Calculated properties

[r²SCAN] Hf3CuAu2Al3 [P-62m]: wavelength (dip in reflectance) = 460 nm, reflectance (dip in reflectance) = 51 %